Calculated properties

According to r²SCAN+rVV10, Ba6In2OF in Fm-3m, No. 225 has a L* of 72, a CIE 1976 a* coordinate of -1, a color parameter b* of 8 and a C* of 8.

At the r2SCAN meta-GGA level, Ba3CdTe2O9 in P-3m1 shows a L* of 36, a CIE 1976 a* coordinate of 3, a color parameter b* of -3 and a C* of 4.

According to r2SCAN meta-GGA, BaPd4In2 in I4/mcm, No. 140 has a L* of 77, a CIE 1976 a* coordinate of 2, a color parameter b* of 8 and a C* of 8.

According to r²SCAN+rVV10, ZrTe3 in Cmcm has a L* of 68, a CIE 1976 a* coordinate of 2, a color parameter b* of 2 and a C* of 3.